Calculated properties

Within r2SCAN, orthorhombic Ti2W5 in No. 69 (-2.25% isotropic strain within the (001) plane) is found to have a maximum first-shell bond length around titanium of 2.775 Å and an ε_⊥ (normal to the (001) plane) of 1.968 %.